crystal, space group, system, observed, theory, result
gamma-TiCu, -, +2.4% (100) biaxial strain, -, GAM, lowest zone-center optical phonon frequency (negative if imaginary) 181.7 cm-1
PaAsS4, No. 5, -, -, r2SCAN+rVV10 shifted to the HSE06 gap, "refractive index (589 nm, nearly ⊥ bc plane) 2.69; refractive index n along [010] at λ = 589 nm 3.11; 589 nm refractive index for polarization 6° off the c-axis 3.53"
barium trisulfide (BaS3), No. 113, -, "density = 3.94 g/cm³ (single crystal, X-ray density, X-ray diffraction)", r2SCAN+rVV10, shear modulus 26.3 GPa; Young's modulus 65.3 GPa; Poisson's ratio 0.24; theoretical density 3.95 g/cm³; bulk modulus 41.9 GPa; universal anisotropy index A^U 0.48
VMo8, I4/mmm, -, -, TASK, DOS within ~0.4 eV of EF 0.560 states/eV per atom